{"compound": "C16H21NO2", "space_group": "P21", "method": "r2SCAN + SOC", "energy separation of the spin-split valence bands [meV]": 0.00, "spin-splitting energy ΔE (CB) [meV]": 0.00}
{"compound": "Cl₅Cs₂In₃", "space_group": "C2/m", "method": "r2SCAN + SOC", "energy separation of the spin-split valence bands [meV]": 0.00, "linear-in-k valence-band spin-splitting parameter [eV Å]": 0.00, "spin-splitting energy ΔE (CB) [meV]": 0.00, "spin-splitting parameter α of the conduction band [eV Å]": 0.00}
{"compound": "Se₂Zr", "space_group": "P-6m2", "method": "r2SCAN + SOC", "energy separation of the spin-split valence bands [meV]": 0.00, "spin-splitting energy ΔE (CB) [meV]": 14}
{"compound": "C5H8O5", "space_group": "C2", "method": "r2SCAN + SOC", "energy separation of the spin-split valence bands [meV]": 0.00, "spin-splitting energy ΔE (CB) [meV]": 0.00}
{"compound": "K3Na2SnAs3", "space_group": "Cmce", "method": "r2SCAN + SOC", "energy separation of the spin-split valence bands [meV]": 0.00, "linear-in-k valence-band spin-splitting parameter [eV Å]": 0.00, "spin-splitting energy ΔE (CB) [meV]": 0.00, "spin-splitting parameter α of the conduction band [eV Å]": 0.00}
{"compound": "C₂H₈Cl₅Hg₂N", "space_group": "P2₁/c", "method": "r2SCAN + SOC", "energy separation of the spin-split valence bands [meV]": 0.00, "linear-in-k valence-band spin-splitting parameter [eV Å]": 0.00, "spin-splitting energy ΔE (CB) [meV]": 0.00, "spin-splitting parameter α of the conduction band [eV Å]": 0.00}
{"compound": "Br₆InK₃Rb₂", "space_group": "C2/m", "method": "r2SCAN + SOC", "energy separation of the spin-split valence bands [meV]": 0.00, "linear-in-k valence-band spin-splitting parameter [eV Å]": 0.00, "spin-splitting energy ΔE (CB) [meV]": 0.00, "spin-splitting parameter α of the conduction band [eV Å]": 0.00}
{"compound": "Cl₆CuNaZr", "space_group": "P-31c", "method": "r2SCAN + SOC", "energy separation of the spin-split valence bands [meV]": 0.00, "linear-in-k valence-band spin-splitting parameter [eV Å]": 0.00, "spin-splitting energy ΔE (CB) [meV]": 0.00, "spin-splitting parameter α of the conduction band [eV Å]": 0.00}
{"compound": "CsKLi₁₂Na₂O₁₆Si₄", "space_group": "I4/m", "method": "r2SCAN + SOC", "energy separation of the spin-split valence bands [meV]": 0.00, "linear-in-k valence-band spin-splitting parameter [eV Å]": 0.00, "spin-splitting energy ΔE (CB) [meV]": 0.00, "spin-splitting parameter α of the conduction band [eV Å]": 0.00}
{"compound": "BeN₂Sn", "space_group": "Pna2₁", "method": "r2SCAN + SOC", "energy separation of the spin-split valence bands [meV]": 0.00, "spin-splitting energy ΔE (CB) [meV]": 0.00}
{"compound": "P₂SrZn₂", "space_group": "I4/mmm", "method": "r2SCAN + SOC", "energy separation of the spin-split valence bands [meV]": 0.00, "linear-in-k valence-band spin-splitting parameter [eV Å]": 0.00, "spin-splitting energy ΔE (CB) [meV]": 0.00, "spin-splitting parameter α of the conduction band [eV Å]": 0.00}
{"compound": "GaO₄Ta", "space_group": "Cmmm", "method": "r2SCAN + SOC", "energy separation of the spin-split valence bands [meV]": 0.00, "linear-in-k valence-band spin-splitting parameter [eV Å]": 0.00, "spin-splitting energy ΔE (CB) [meV]": 0.00, "spin-splitting parameter α of the conduction band [eV Å]": 0.00}
{"compound": "beta-AlBaF₅", "method": "r2SCAN + SOC", "energy separation of the spin-split valence bands [meV]": 0.00, "linear-in-k valence-band spin-splitting parameter [eV Å]": 0.00, "spin-splitting energy ΔE (CB) [meV]": 0.00, "spin-splitting parameter α of the conduction band [eV Å]": 0.00}
{"compound": "SrCaI4", "space_group": "P2/m", "method": "r2SCAN + SOC", "energy separation of the spin-split valence bands [meV]": 0.00, "linear-in-k valence-band spin-splitting parameter [eV Å]": 0.00, "spin-splitting energy ΔE (CB) [meV]": 0.00, "spin-splitting parameter α of the conduction band [eV Å]": 0.00}
{"compound": "BiCs₂SbSr₂", "space_group": "P4mm", "method": "r2SCAN + SOC", "energy separation of the spin-split valence bands [meV]": 0.00, "spin-splitting energy ΔE (CB) [meV]": 0.00, "spin-splitting parameter α of the conduction band [eV Å]": 0.07}
{"compound": "N₆Na₃NbPa₂", "space_group": "C2/m", "method": "r2SCAN + SOC", "energy separation of the spin-split valence bands [meV]": 0.00, "linear-in-k valence-band spin-splitting parameter [eV Å]": 0.00, "spin-splitting energy ΔE (CB) [meV]": 0.00, "spin-splitting parameter α of the conduction band [eV Å]": 0.00}
{"compound": "AsCsHgS₃", "space_group": "P2₁/c", "method": "r2SCAN + SOC", "energy separation of the spin-split valence bands [meV]": 0.00, "linear-in-k valence-band spin-splitting parameter [eV Å]": 0.00, "spin-splitting energy ΔE (CB) [meV]": 0.00, "spin-splitting parameter α of the conduction band [eV Å]": 0.00}
{"compound": "Be₂F₆KLi", "space_group": "C2/c", "method": "r2SCAN + SOC", "energy separation of the spin-split valence bands [meV]": 0.00, "linear-in-k valence-band spin-splitting parameter [eV Å]": 0.00, "spin-splitting energy ΔE (CB) [meV]": 0.00, "spin-splitting parameter α of the conduction band [eV Å]": 0.00}
{"compound": "Lu2TiO5", "space_group": "Pnma", "method": "r2SCAN + SOC", "energy separation of the spin-split valence bands [meV]": 0.00, "linear-in-k valence-band spin-splitting parameter [eV Å]": 0.00, "spin-splitting energy ΔE (CB) [meV]": 0.00, "spin-splitting parameter α of the conduction band [eV Å]": 0.00}
{"compound": "F₅K₂Li₃", "space_group": "Amm2", "method": "r2SCAN + SOC", "energy separation of the spin-split valence bands [meV]": 0.00, "spin-splitting energy ΔE (CB) [meV]": 0.00}
{"compound": "O₂Zr", "space_group": "C2/m", "method": "r2SCAN + SOC", "energy separation of the spin-split valence bands [meV]": 0.00, "linear-in-k valence-band spin-splitting parameter [eV Å]": 0.00, "spin-splitting energy ΔE (CB) [meV]": 0.00, "spin-splitting parameter α of the conduction band [eV Å]": 0.00}
{"compound": "C₁₁H₁₄O₈", "space_group": "P2₁", "method": "r2SCAN + SOC", "energy separation of the spin-split valence bands [meV]": 0.00, "spin-splitting energy ΔE (CB) [meV]": 0.00}
{"compound": "C28H22N4O2", "space_group": "P-1", "method": "r2SCAN + SOC", "energy separation of the spin-split valence bands [meV]": 0.00, "linear-in-k valence-band spin-splitting parameter [eV Å]": 0.00, "spin-splitting energy ΔE (CB) [meV]": 0.00, "spin-splitting parameter α of the conduction band [eV Å]": 0.00}
{"compound": "Be₂F₅K", "space_group": "C2", "method": "r2SCAN + SOC", "energy separation of the spin-split valence bands [meV]": 20, "spin-splitting energy ΔE (CB) [meV]": 0.00}
{"compound": "Cu₂O₈Sr₅", "space_group": "I4/mmm", "method": "r2SCAN + SOC", "energy separation of the spin-split valence bands [meV]": 0.00, "linear-in-k valence-band spin-splitting parameter [eV Å]": 0.00, "spin-splitting energy ΔE (CB) [meV]": 0.00, "spin-splitting parameter α of the conduction band [eV Å]": 0.00}
{"compound": "majindeite (Mg₂Mo₃O₈)", "method": "r2SCAN + SOC", "energy separation of the spin-split valence bands [meV]": 3, "spin-splitting energy ΔE (CB) [meV]": 0.00}
{"compound": "AgF₆LiPb₂", "space_group": "R-3", "method": "r2SCAN + SOC", "energy separation of the spin-split valence bands [meV]": 0.00, "linear-in-k valence-band spin-splitting parameter [eV Å]": 0.00, "spin-splitting energy ΔE (CB) [meV]": 0.00, "spin-splitting parameter α of the conduction band [eV Å]": 0.00}
{"compound": "Cu7P12S9Cl7", "space_group": "P63mc", "method": "r2SCAN + SOC", "energy separation of the spin-split valence bands [meV]": 0.00, "spin-splitting energy ΔE (CB) [meV]": 0.00}
{"compound": "HgO₃Te", "space_group": "P-1", "method": "r2SCAN + SOC", "energy separation of the spin-split valence bands [meV]": 0.00, "linear-in-k valence-band spin-splitting parameter [eV Å]": 0.00, "spin-splitting energy ΔE (CB) [meV]": 0.00, "spin-splitting parameter α of the conduction band [eV Å]": 0.00}
{"compound": "NaO₇Rb₃V₂", "space_group": "C2/m", "method": "r2SCAN + SOC", "energy separation of the spin-split valence bands [meV]": 0.00, "linear-in-k valence-band spin-splitting parameter [eV Å]": 0.00, "spin-splitting energy ΔE (CB) [meV]": 0.00, "spin-splitting parameter α of the conduction band [eV Å]": 0.00}
{"compound": "Br₄CaLiNa", "space_group": "Imma", "method": "r2SCAN + SOC", "energy separation of the spin-split valence bands [meV]": 0.00, "linear-in-k valence-band spin-splitting parameter [eV Å]": 0.00, "spin-splitting energy ΔE (CB) [meV]": 0.00, "spin-splitting parameter α of the conduction band [eV Å]": 0.00}
{"compound": "CsNaZrSe3", "space_group": "Cmcm", "method": "r2SCAN + SOC", "energy separation of the spin-split valence bands [meV]": 0.00, "linear-in-k valence-band spin-splitting parameter [eV Å]": 0.00, "spin-splitting energy ΔE (CB) [meV]": 0.00, "spin-splitting parameter α of the conduction band [eV Å]": 0.00}